DFT results

- AsO₈VY₂ (#119): r²SCAN unit cell volume 318.0 Å³, number of atoms in the cell 24
- copper indium disulfide (CuInS₂) (#160): GGA-PBEsol unit cell volume (hexagonal axes) 248.8 Å³, number of atoms in the cell 12
- gallium(III) arsenide (GaAs) (#166): GFN1-xTB (tight binding) unit cell volume (hexagonal axes, Z = 6) 305.5 Å³
- AsGeMgP (#24): WC unit cell volume 372.7 Å³, number of atoms in the cell 16
- F₆Pb₂Zn (#225): r²SCAN unit cell volume (Z = 4) 487.4 Å³
- HfIn₂O₆Rb₂ (#12): r²SCAN unit cell volume 364.8 Å³, number of atoms in the cell 22, volume per atom 16.58 Å³
- AlAsGa₂P₂ (#44): GFN1-xTB (tight binding) unit cell volume 268.2 Å³, number of formula units Z 2
- AlNZr₂ MAX phase: GGA-PBE unit cell volume 132.1 Å³, number of formula units Z 2
- ScAl3N4 (R3m): HSE unit cell volume (hexagonal axes, 24 atoms) 272.7 Å³
- K4Na2Co2O5 (P42/mnm): r2SCAN+U unit cell volume 473.2 Å³, number of atoms in the cell 26
- IPtSb (#131): r2SCAN+rVV10 unit cell volume 354.7 Å³, number of formula units Z 4
- MnSe₂Zn (#115): GGA-PBEsol unit cell volume (4 atoms) 90.80 Å³, volume per atom 22.70 Å³
- Ba₂F₆Mg (#139): HSE unit cell volume 271.3 Å³, number of atoms in the cell 18
- Ca₃MnO₈Sr₄ (#166): r2SCAN+U unit cell volume (hexagonal axes, Z = 3) 721.4 Å³, volume per atom 15.03 Å³
- AlCo₂Cu (#123): GGA-PBEsol unit cell volume 44.61 Å³, number of formula units Z 1
- CdHgSe₃Zn (#8): Hartree-Fock unit cell volume 702.7 Å³, number of formula units Z 4
- Ga3TeSeS (Cm): HSE06+D3 unit cell volume 635.3 Å³, number of formula units Z 4
- TmSb (Fm-3m): GGA-PBEsol unit cell volume 229.4 Å³, number of formula units Z 4
- GaMg₂Pt (#216): SevenNet-0 (machine-learned potential) unit cell volume (16 atoms) 262.7 Å³
- Cd₄Hg₃SeTe₆ (#8): GGA-PBEsol unit cell volume 937.6 Å³, number of atoms in the cell 28
- zirconium disilicide (ZrSi₂) (#65): r2SCAN+rVV10 unit cell volume 202.4 Å³, number of atoms in the cell 12
- scheelite scandium orthophosphate: r²SCAN unit cell volume (24 atoms) 229.9 Å³
- In₄SSe₃ (#156): rev-vdW-DF2 unit cell volume 235.6 Å³, number of formula units Z 1
- Ca₂La₃Mn₃O₁₂ (#1): r2SCAN+U unit cell volume (20 atoms) 244.2 Å³
- SSe₇Zr₄ (#8): rVV10 unit cell volume 625.6 Å³, number of formula units Z 2
- WIr3 (Pm-3m): MACE-MPA-0 (machine-learned potential) unit cell volume (Z = 1) 58.68 Å³, volume per atom 14.67 Å³
- rock-salt LiBr (Fm-3m): PBEsol, at 300 K with vibrations, on the crystal relaxed again in that unit cell volume (Z = 4) 166.4 Å³
- Sr2CrWO6 (I4/mmm): r²SCAN unit cell volume 481.2 Å³, number of formula units Z 4
- AlAsIn₂P₂ (#8): GGA-PBEsol unit cell volume 292.8 Å³, number of formula units Z 2, volume per atom 24.40 Å³
- AgCl₅Fr₂ (#107): r2SCAN+rVV10 unit cell volume (16 atoms) 536.8 Å³
- CuPS (Pnma): HSEsol unit cell volume 204.0 Å³, number of formula units Z 4
- AuCuIn₄ (#123): r2SCAN+D4 unit cell volume 132.0 Å³, number of formula units Z 1